DFT results

According to DFT-PBEsol, SrNaN in Cmcm, orthorhombic has an energy of formation of 0.0 eV per atom.
At the r²SCAN+rVV10 level, the Pd(111)/NaCl(110) interface (remark: this method failed a lab check: a work of adhesion's change between two substrates) shows a work of separation of 0.720 J/m², a work of adhesion (at most twice the metal's surface energy) of 0.719 J/m² and a contact angle of 128 degrees.
At the DFT-r2SCAN level, YFePdSi₂ in I4̄m2, tetragonal shows a states at the Fermi level per eV per atom of its element (Y 4d) of 0.67, a states at the Fermi level per eV per atom of its element (Fe 3d) of 1.52, a states at the Fermi level per eV per atom of its element (Pd 4d) of 0.23 and a states at the Fermi level per eV per atom of its element (Si 3p) of 0.23.
At the DFT-HSE06 level, EuHfAs₂ in R3̄m, rhombohedral shows a computed band gap of 0.0 eV.
According to r²SCAN with HSE06 band edges, N on O's site in BaSi6ON8 in Imm2 has a zero phonon line (electron capture at charge 0) of 4.02 eV, a relaxation energy (electron capture at charge 0) of 0.93 eV, a mean phonon energy (electron capture at charge 0) of 99 meV, a lower bound on the Huang Rhys factor (electron capture at charge 0) of 9.3 and an emission peak if radiative (electron capture at charge 0) of 3.09 eV.
According to DFT-r2SCAN, the 121Sb Mössbauer spectrum of RhPd₃Sb₂ in C2/m, monoclinic has an isomer shift against InSb (Sb) of 0.41 mm/s, a quadrupole coupling (Sb) of 4.71 mm/s, a field gradient Vzz (Sb) of -10.7 ×10²¹ V/m² and a field gradient's asymmetry (Sb) of 0.96.
According to r²SCAN+rVV10, Cu₂HgGeTe₂Se₂ in C2, monoclinic has a vibrational free energy (50 K) of 22 meV/atom, a vibrational free energy (100 K) of 16 meV/atom, a vibrational free energy (200 K) of -11 meV/atom, a vibrational free energy (298 K) of -49 meV/atom, a vibrational free energy (600 K) of -210 meV/atom and a vibrational free energy (1000 K) of -483 meV/atom.
At the DFT-r2SCAN level, Sc₂NbRu₅Si₂ in P4/mbm, tetragonal shows a states at the Fermi level per eV per atom of its element (Sc 3d) of 0.28, a states at the Fermi level per eV per atom of its element (Nb 4d) of 0.24, a states at the Fermi level per eV per atom of its element (Ru 4d) of 0.40 and a states at the Fermi level per eV per atom of its element (Si 3p) of 0.20.
According to DFT-r2SCAN, Na₂Ra₄W₂O₁₁ in Amm2, orthorhombic has an energy above hull of 0.0 meV/atom, a cohesive energy of 5.61 eV/atom, a density of 7.95 g/cm³ and a formation energy with spin-orbit coupling of -2.701 eV/atom.
At the DFT-r2SCAN level, Y₃Co₆Al₂ in Im3̄m, cubic shows a field gradient Vzz (Y) of 6.15 ×10²¹ V/m², a field gradient's asymmetry (Y) of 0.00, a field gradient Vzz (Co) of -1.71 ×10²¹ V/m², a field gradient's asymmetry (Co) of 0.21, a quadrupole coupling size (Co) of 17.4 MHz and a highest NQR line (Co) of 3.71 MHz.
At the rev-vdW-DF2 level, CaWON₂ in Pna2₁, orthorhombic shows a net moment of 0.0 μB per atom.
At the r²SCAN+rVV10 level, BaTiO₃(100) (Amm2) with a ZnSnF₆(112̄0) (R3̄) overlayer shows a work of separation of 0.947 J/m², a shortest distance across of 1.88 Å and an interface dipole of 1.35 eV.